{"compound": "orthorhombic SrCa₂Rh intermetallic", "space_group": "Pnma", "method": "r²SCAN", "ΔE_hull [meV atom⁻¹]": 34, "cohesive energy of the solid [eV atom⁻¹]": 3.10, "ρ [g/cm3]": 3.56}
{"compound": "tetragonal Cu₂BeSiS₄", "space_group": "I-42m", "system": "antisite Cu on the Be sublattice (CuBe), in the growth that favours it most", "method": "r2SCAN with HSE06 band edges", "remark": "further charges may be stable", "E_form at the VBM (q = -1) [eV]": 0.83, "E_form at the VBM (q = -2) [eV]": 3.75}
{"compound": "PbFCl-type CaHBr", "method": "HSE", "computed bandgap [eV]": 5.19}
{"compound": "tetragonal La₂MgZn₃Al₄ intermetallic", "space_group": "P-4m2", "method": "r²SCAN", "shortest Zn–Al bond length [angstrom]": 2.50, "shortest Mg–Al bond length [angstrom]": 2.69, "shortest La–Zn bond length [angstrom]": 3.30}
{"compound": "cubic Fe₁₃Ge₃ (iron germanide)", "space_group": "Pm-3m", "system": "-1.5% uniaxial strain along [110]", "method": "HSE", "computed bandgap [eV]": 0.00}
{"compound": "cristobalite-type BAsO4", "space_group": "I-4", "system": "-1.2% biaxial strain in the (110) plane", "method": "PET-MAD-S 1.6 (machine-learned potential)", "min. optical phonon freq. at Γ (imag. as negative) [1/cm]": 214.1, "direction-averaged lattice contribution to the thermal conductivity at 300 K [W m-1 K-1]": 41.09, "lattice contribution to the thermal conductivity normal to the c axis at 300 K [W m-1 K-1]": 43.52, "κL,c(300 K) [W m-1 K-1]": 36.22, "isotropic average of the lattice thermal conductivity tensor at 300 K in the absence of isotopic disorder [W m-1 K-1]": 41.22}
{"compound": "monoclinic Ti₄Ir₂Zn₃ intermetallic", "space_group": "C2/m", "method": "r²SCAN", "partial DOS of Ti 3d states at EF per eV and Ti atom": 1.17, "partial DOS of Ir 5d states at EF per eV and Ir atom": 0.26, "partial DOS of Zn 3d states at EF per eV and Zn atom": 0.021}
{"compound": "tetragonal ordered Hg₀.₅Zn₀.₅Se", "space_group": "I-42d", "system": "substitutional Li on the Zn site (LiZn), in the growth that favours it most", "method": "r2SCAN+rVV10 with HSE06 band edges", "formation energy with the Fermi level at midgap [eV]": 0.32}
{"compound": "orthorhombic CeTiF₆ (cerium titanium fluoride)", "space_group": "Immm", "method": "r2SCAN+U", "shortest Ti–F bond length [angstrom]": 1.97, "shortest Ce–F bond length [angstrom]": 2.29}
{"compound": "trigonal CaTiTeO₆", "space_group": "P312", "system": "O vacancy (VO)", "method": "DD-RSH-CAM", "remark": "further charges may be stable", "(+2/0) transition level above the valence band [eV]": 3.46, "(+2/0) transition level below the conduction band [eV]": 2.55}
{"compound": "tetragonal Ca₃Au₂Sn intermetallic", "space_group": "P4/mmm", "method": "r²SCAN", "computed band gap including spin-orbit coupling [eV]": 0.00}
{"compound": "monoclinic Ca₅MnSe₆ (calcium manganese selenide)", "space_group": "C2/m", "method": "r2SCAN+rVV10", "shear modulus [GPa]": 36.5, "Young's modulus (Y) [GPa]": 90.0, "ν": 0.23, "ρ [g/cm3]": 4.07, "modulus of hydrostatic compression [GPa]": 56.5, "universal elastic anisotropy index": 0.26}
{"compound": "tetragonal Sr₂Cu₃O₄Br₂", "space_group": "I4/mmm", "method": "r²SCAN", "remark": "without LO-TO splitting", "maximum zone-center phonon frequency (no LO-TO splitting) [1/cm]": 581}
{"compound": "tetragonal Ag₆AuBi intermetallic", "space_group": "P4/mmm", "method": "r²SCAN", "computed band gap including spin-orbit coupling [eV]": 0.00}
{"compound": "triclinic Bi₂O₂(SO₃)", "space_group": "P1", "method": "r²SCAN", "powder SHG coefficient [pm/V]": 5.97, "max. d_SHG (all polarizations parallel) [pm/V]": 10.8, "Miller δ [pm/V]": 0.087}
{"compound": "Sc4Ti2Si3C3", "space_group": "C2/c", "method": "r²SCAN", "shortest Ti–C bond length [angstrom]": 2.09, "shortest Sc–C bond length [angstrom]": 2.29, "shortest Si–Si distance [angstrom]": 2.49}